First-principles data

## PtSe1.486S0.514 (P-3m1), random alloy
HSE06 hybrid DFT results
smallest vertical energy gap at the Brillouin-zone points calculated: 1.11 eV